DFT results

FrScSe2 (francium scandium selenide) (R-3m), at the lattice parameters of FrLuSe2
functional: MS0
theoretical minimum direct band gap: 2.368 eV

MgHgZn2Se4 (magnesium mercury zinc selenide) (I-42m)
functional: r²SCAN+rVV10
pressure derivative of the band gap: 56.1 meV/GPa
theoretical hydrostatic deformation potential of the gap (dE_g/dlnV): -3.32 eV
theoretical volume deformation potential of the minimum direct band gap: -3.32 eV
bulk modulus of elasticity: 59.1 GPa